Computed values

[r2SCAN] AlTa3O9 (No. 15): calculated density = 6.64 g cm⁻³, energy relative to the most stable decomposition products = 202 meV per atom, cohesive energy (E_coh) = 7.02 eV atom⁻¹